First-principles data

Q: What does PBEsol+SOC give for Hf2AlN MAX phase?
A: The ħω_ph at 50% of cumulative ρ(77 K) is 17 meV.

Task: estimate the PBEsol+SOC result for Zr2Ir [No. 140].
Answer: ħω_ph at 50% of cumulative ρ(77 K) 9.1 meV

Q: What does DFT-r2SCAN give for Heusler Cu2TiIn?
A: The ħω_ph at 50% of cumulative ρ(77 K) is 11 meV.

Task: estimate the DFT-r2SCAN result for YCoGe2 [No. 63].
Answer: ħω_ph at 50% of cumulative ρ(77 K) 13 meV

Q: What does DFT-r2SCAN give for Ti6Ge5 [No. 72]?
A: The ħω_ph at 50% of cumulative ρ(77 K) is 17 meV.

Q: What does PBEsol+SOC give for HfPdGa [No. 190]?
A: The ħω_ph at 50% of cumulative ρ(77 K) is 6.9 meV.

Q: What does DFT-r2SCAN give for La4Pd3Ag [Pmm2]?
A: The ħω_ph at 50% of cumulative ρ(77 K) is 7.6 meV.

Q: What does PBEsol+SOC give for Sc2Pt [No. 62]?
A: The ħω_ph at 50% of cumulative ρ(77 K) is 8.9 meV.

Q: What does DFT-r2SCAN give for Co2AlSi2 [No. 164]?
A: The ħω_ph at 50% of cumulative ρ(77 K) is 25 meV.

Task: estimate the DFT-r2SCAN result for Mg8Rh4B [No. 227].
Answer: ħω_ph at 50% of cumulative ρ(77 K) 12 meV

Task: estimate the DFT-r2SCAN result for L12 ZrIr3 [Pm-3m].
Answer: ħω_ph at 50% of cumulative ρ(77 K) 17 meV

Task: estimate the PBEsol+SOC result for Hf2Si [No. 140].
Answer: ħω_ph at 50% of cumulative ρ(77 K) 14 meV